interface of AlP with AlAs grown on AlP(110) | HSE06 + SOC | band offset CBM(AlAs) − CBM(AlP): -0.0380 eV | band offset VBM(AlP) − VBM(AlAs): -0.818 eV | theoretical Eg(AlP): 2.25 eV | theoretical Eg(AlAs): 1.39 eV
BaSr2TeO6 (R-3) | r2SCAN meta-GGA | modulus of the strontium nuclear quadrupole coupling e²Qq/h: 46.4 MHz | highest nuclear quadrupole resonance frequency of strontium: 7.73 MHz | Vzz at the Te nucleus: -1.18 ×10²¹ V/m² | tellurium electric field gradient (EFG) asymmetry parameter: 0.00 | Vzz at the O nucleus: 10.2 ×10²¹ V/m² | oxygen electric field gradient (EFG) asymmetry parameter: 0.23
ferroelectric LN (R3c), vacancy on the O sublattice (V(O)) | r2SCAN with HSE06 band edges (remark: further charges may be stable) | unpaired electron number in the q = +2 state: 0.00 | unpaired electron number in the q = +1 state: 1 | unpaired electron number in the q = 0 state: 0.00
Li4Mn3FeO8 (R-3m) | r2SCAN+U | magnetic moment per atom: 0.44 Bohr magnetons per atom
TaMnIrAl (F-43m) | r2SCAN meta-GGA (remark: signs depend on the cell's orientation) | piezoelectric charge constant (d14): -7.9 pC/N
SrAu6Ge2 (P4/mmm) | r2SCAN meta-GGA | plasma energy: 5.27 eV | root mean square (RMS) electron velocity on the Fermi surface: 8.49 ×10⁵ m/s | ρ0 × λ: 15.7 ×10⁻¹⁶ Ω m² | smallest principal plasma frequency: 4.85 eV | max. plasma freq.: 5.47 eV | ρλ product along the best axis: 14.7 ×10⁻¹⁶ Ω m²
Sr2MgPtO6 (R-3), T/K = 300 | r2SCAN meta-GGA | phonon frequency at 50% of cumulative κ_lat (grain size 100 nm): 86 1/cm | phonon frequency at 90% of cumulative κ_lat (grain size 100 nm): 370 1/cm
SrRhN (P4_2/mmc) | r2SCAN meta-GGA | volume-specific absorption cross-section σ_abs/V of a small sphere in H₂O (400–700 nm): 28 μm²/μm³ | volume-specific absorption cross-section σ_abs/V of a small sphere in H₂O (700–1350 nm): 6.5 μm²/μm³